Simulation summary

Calculations on CaAgTi(PO$_4$)$_3$ (R3c) with r2SCAN shifted to the HSE06 gap yield a computed onset above band gap of 0.05 eV, an onset of direct absorption at 10 per μm of 2.14 eV, a direct absorption at 589 nm of 0.00 per μm and an efficiency of an ideal solar cell 0.5 μm thick by direct absorption of 19.3 %. With DFT-r2SCAN, we obtain for SrCa2F6 (I4/mmm) (at 300 K) a median free path (heat carriers) of 12 nm, a median speed (heat carriers) of 3.1 km/s and a median lifetime (heat carriers) of 4.2 ps.